DFT results

At the DFT-r2SCAN level, 10H-SiC [P3m1] shows an rms atomic displacement of silicon per Cartesian direction at 0 K of 0.039 angstrom and an rms atomic displacement of carbon per Cartesian direction at 0 K of 0.047 angstrom.